Within DFT-r2SCAN, LaCuSeS (#14) (remark: without LO-TO splitting) is found to have a highest zone-center phonon of 287 cm-1.
Ti4ZnInN2 (P-6m2) (-1% uniaxial strain along [1-100]) was studied in PET-MAD-S 1.6 (machine-learned potential) (remark: without LO-TO splitting), where its highest zone-center phonon equals 594 cm-1.
NaAgS (#67) was studied in MACE-MPA-0 (machine-learned potential) (remark: without LO-TO splitting), where its highest zone-center phonon equals 316 cm-1.
Ga₇P₂As₃Sb₂ (#160) was studied in PET-OMAD-S+D3(BJ) (machine-learned potential) (remark: without LO-TO splitting), where its highest zone-center phonon equals 365 cm-1.